formula & space group & functional & result \\
\hline
InN$_4$Y$_3$ & Pm$\bar{3}$m, cubic & DFT (PBEsol) & cell volume (8 atoms) 111.3 Å³ \\
MoTa$_2$Ti & Immm, orthorhombic & r2SCAN meta-GGA & cell volume (8 atoms) 136.9 Å³ \\
F$_6$FeMn & C2/c, monoclinic & r2SCAN+U & cell volume (64 atoms) 805.8 Å³ \\
calcium metaphosphate & C2/c, monoclinic & r2SCAN meta-GGA & cell volume (36 atoms) 485.6 Å³ \\
O$_8$SiTiZr$_2$ & I$\bar{4}$m2, tetragonal & DFT (PBEsol) & cell volume (24 atoms) 277.3 Å³ \\
As$_4$CdMg$_4$Pd & Pm, monoclinic & MACE-MPA-0 (machine-learned potential) & cell volume (10 atoms) 210.7 Å³; volume per atom 21.07 Å³ \\
iron(IV) fluoride & R$\bar{3}$c, rhombohedral & r2SCAN+U & cell volume (hexagonal axes, Z = 18) 1128 Å³; volume per atom 12.53 Å³ \\
Al$_3$CZr$_5$ & P6$_3$/mcm, hexagonal & r2SCAN meta-GGA & cell volume 337.3 Å³; number of atoms in the cell 18 \\
N$_2$RuV & P$\bar{6}$m2, hexagonal & DFT (PBE) & cell volume 37.61 Å³; number of formula units Z 1 \\
AlGaP$_2$ & Ima2, orthorhombic & DFT (PBE) & cell volume (32 atoms) 667.5 Å³ \\
BaP3 & C2/m & r2SCAN+rVV10 & cell volume (Z = 4) 393.4 Å³ \\
GaIn$_2$Te$_3$ & C2/m, monoclinic & HSE06 hybrid DFT & cell volume 896.2 Å³; number of formula units Z 4; volume per atom 37.34 Å³ \\